Simulation summary

| crystal | symmetry | system | theory | result |
|---|---|---|---|---|
| Sr₂LuPO₆ | Fm3̄m, no. 225 | initially R3̄ | r2SCAN | lowest q = 0 optical phonon frequency ν_opt (minus sign if imaginary) 81.20 cm⁻¹; ε∞ (isotropic average) 3.817; direction-averaged n(0) 1.954; optical anisotropy Δn (ne − no) 0.000 |
| cyclohexaselenium (Se) | - | under an applied pressure of 4 GPa | HSE06+D3 | lowest q = 0 optical phonon frequency ν_opt (minus sign if imaginary) 92.79 cm⁻¹ |
| GaAsS4 | I-4 | - | r2SCAN | lowest q = 0 optical phonon frequency ν_opt (minus sign if imaginary) 92.25 cm⁻¹; ε∞ (isotropic average) 5.397; direction-averaged n(0) 2.323; optical anisotropy Δn (ne − no) 0.061 |
| Sb4Se3 | R-3m | - | r2SCAN+D3(BJ) | lowest q = 0 optical phonon frequency ν_opt (minus sign if imaginary) 15.70 cm⁻¹ |